* Cl5K2Ni (I4mm): mTASK magnetic moment per formula unit 1.00 μB
* Se5Sn2Y2 (P-3m1): r2SCAN+rVV10 net moment per formula unit 0.00 μB
* Mn2MoNiO6 (R3): DFT (r2SCAN) (remark: doubtful) total magnetic moment per formula unit 7.98 μB
* AgInTe4Zn2 (I-4): hybrid DFT (HSE06) net moment 0.00 μB/formula unit
* Cl4CuSr (I4/mcm): DFT-PBEsol (remark: another spin order may be lower) net magnetic moment 0.95 μB per formula unit
* Ba5Co2N4 (P4/ncc): DFT (r2SCAN) magnetic moment per formula unit 4.00 μB
* Fe14CoPb (Cmmm): optPBE-vdW (remark: another spin order may be lower) total spin moment per formula unit 34.07 μB
* AlCr3 (Fm-3m): DFT-PBEsol (remark: doubtful) total spin moment 2.80 μB/formula unit